{"compound": "GaCaN", "space_group": "P4/nmm", "method": "PET-MAD-S 1.6 (machine-learned potential)", "unit cell volume (6 atoms) [Å³]": 95.46}
{"compound": "Al4Ru2Ti3Sc3", "space_group": "I4/mmm", "method": "mBEEF", "unit-cell volume [Å³]": 397.7, "number of atoms in the cell": 24}
{"compound": "MgTiPt2", "space_group": "P4/mmm", "method": "SCAN+rVV10", "unit-cell volume (Z = 1) [Å³]": 59.45}
{"compound": "alpha-diiron trioxide", "space_group": "R-3c", "method": "r2SCAN0", "cell volume V (hexagonal axes) [Å³]": 297.6, "number of formula units Z": 6}